Simulation summary

- CoGeNi₂ (P4/mmm): PBEsol net spin moment 0.25 μB/atom